Compound & Symmetry & Theory & V/N [Å³/atom] \\
\hline
Ti$_{3}$Zn$_{2}$N$_{2}$ & #164 & r2SCAN meta-GGA & 12 \\
Rb$_{3}$V$_{2}$Cl$_{9}$ & #194 & r²SCAN+U+rVV10 & 26 \\